First-principles data

Calculations on orthorhombic Sc5CP2 (Pbam, orthorhombic) with r²SCAN yield a resistivity times mean free path along worst axis of 48.7 ×10⁻¹⁶ Ω m².
With r²SCAN, we obtain for tetragonal La3Rh7B2 (I4/mmm, tetragonal) a resistivity times mean free path along worst axis of 91.8 ×10⁻¹⁶ Ω m² and a spin polarisation of current of -8 %.
With r²SCAN, we obtain for Mn7B3 (P63mc) a resistivity times mean free path along worst axis of 36.0 ×10⁻¹⁶ Ω m² and a spin polarisation of current of 17 %.
With r2SCAN+U, we obtain for rhombohedral BiNiIn2O6 (R3, rhombohedral) a resistivity times mean free path along worst axis of 136 ×10⁻¹⁶ Ω m² and a spin polarisation of current of 64 %.
Calculations on tetragonal Ca2Rh3IrSb4 (P-4m2, tetragonal) with r²SCAN yield a resistivity times mean free path along worst axis of 86.6 ×10⁻¹⁶ Ω m² and a spin polarisation of current of -1 %.
With r²SCAN, we obtain for orthorhombic LaCu2Al4Si (Pmm2, orthorhombic) a resistivity times mean free path along worst axis of 79.7 ×10⁻¹⁶ Ω m².
With r²SCAN, we obtain for monoclinic FeRu2Ir6 (C2/m, monoclinic) a resistivity times mean free path along worst axis of 15.2 ×10⁻¹⁶ Ω m².
Calculations on tetragonal TiCuGa2 (P4/mmm, tetragonal) with r²SCAN yield a resistivity times mean free path along worst axis of 15.6 ×10⁻¹⁶ Ω m².
Calculations on Ir9In5B4 (P-62m) with r²SCAN yield a resistivity times mean free path along worst axis of 20.4 ×10⁻¹⁶ Ω m².
With r²SCAN, we obtain for tetragonal Ir5In2Sn5 (I4mm, tetragonal) a resistivity times mean free path along worst axis of 24.5 ×10⁻¹⁶ Ω m².
Calculations on NdMg12 (I4/mmm) with r²SCAN yield a resistivity times mean free path along worst axis of 26.9 ×10⁻¹⁶ Ω m².
Calculations on TaNb3W4 (Pmmm) with r²SCAN yield a resistivity times mean free path along worst axis of 8.33 ×10⁻¹⁶ Ω m².
Calculations on orthorhombic Nb3Rh2Pt3 (Pmmm, orthorhombic) with r²SCAN yield a resistivity times mean free path along worst axis of 16.2 ×10⁻¹⁶ Ω m².
Calculations on tetragonal Sr2Pt4Bi3Sb (P-4m2, tetragonal) with r2SCAN+rVV10 yield a resistivity times mean free path along worst axis of 60.8 ×10⁻¹⁶ Ω m².
Calculations on Sr2Pt4InGa3 (P-4m2) with r²SCAN yield a resistivity times mean free path along worst axis of 31.2 ×10⁻¹⁶ Ω m².
Calculations on orthorhombic Ca2Ni2Rh3B4 (Fmmm, orthorhombic) with r²SCAN yield a resistivity times mean free path along worst axis of 42.4 ×10⁻¹⁶ Ω m².
Calculations on Zr2CoNi (P-1) with r²SCAN yield a resistivity times mean free path along worst axis of 14.0 ×10⁻¹⁶ Ω m².
With r²SCAN, we obtain for orthorhombic NbMoCo6 (Pmm2, orthorhombic) a resistivity times mean free path along worst axis of 44.9 ×10⁻¹⁶ Ω m².
With r²SCAN, we obtain for tetragonal SrIr2Al2 (I4/mmm, tetragonal) a resistivity times mean free path along worst axis of 21.0 ×10⁻¹⁶ Ω m².
With r²SCAN, we obtain for V3Mn2Ga2 (R-3m) a resistivity times mean free path along worst axis of 58.8 ×10⁻¹⁶ Ω m².
With r²SCAN, we obtain for tetragonal CrMnAl2 (P4mm, tetragonal) a resistivity times mean free path along worst axis of 51.8 ×10⁻¹⁶ Ω m² and a spin polarisation of current of 26 %.
Calculations on orthorhombic Y11Pt4Zn9 (Cmmm, orthorhombic) with r²SCAN yield a resistivity times mean free path along worst axis of 36.4 ×10⁻¹⁶ Ω m².
Calculations on orthorhombic Sr2NiAuIn4 (Amm2, orthorhombic) with r²SCAN yield a resistivity times mean free path along worst axis of 23.2 ×10⁻¹⁶ Ω m².
Calculations on orthorhombic V3FeRu2 (Cmmm, orthorhombic) with r²SCAN yield a resistivity times mean free path along worst axis of 16.9 ×10⁻¹⁶ Ω m².